Formula & Space group & Functional & Result \\
\hline
GaAl$_2$As$_3$ & I-4m2 & MACE-MPA-0 (machine-learned potential) & volume of the unit cell (12 atoms) 281.9 Å³ \\
TaRh$_2$Co & Ama2 & PBEsol & volume of the unit cell (Z = 4) 214.9 Å³ \\
RbScGeBr$_6$ & P312 & PET-OMat-S (machine-learned potential) & volume of the unit cell 342.0 Å³; number of formula units Z 1 \\
hexagonal LiBH4 & P63mc & r²SCAN+rVV10 & volume of the unit cell (Z = 2) 104.3 Å³ \\
MnAlO$_3$(OH) & Pm & r²SCAN+rVV10 & volume of the unit cell 55.44 Å³; number of atoms in the cell 7 \\
Mn$_3$Sn & P6$_3$/mmc & PBE+D3 & volume of the unit cell 110.5 Å³; number of formula units Z 2 \\
AuCu$_3$ & R-3m & EAM (force field) & volume of the unit cell (hexagonal axes, Z = 3) 162.0 Å³; volume per atom 13.50 Å³ \\
Y2Cu2Se & R-3m & r2SCAN & volume of the unit cell (hexagonal axes, 15 atoms) 316.5 Å³ \\
RbNa$_3$Pa$_4$S$_{12}$ & Im-3 & r²SCAN+rVV10 & volume of the unit cell 1029 Å³; number of formula units Z 2 \\
NiRuF$_6$ & P312 & r2SCAN & volume of the unit cell (8 atoms) 92.51 Å³; volume per atom 11.56 Å³ \\
In$_4$SnGeS$_8$ & R3m & r²SCAN+rVV10 & volume of the unit cell (hexagonal axes) 1016 Å³; number of formula units Z 3; volume per atom 24.18 Å³ \\
Cd$_2$Mn$_2$SSe$_3$ & P1 & r2SCAN & volume of the unit cell 208.6 Å³; number of formula units Z 1; volume per atom 26.08 Å³ \\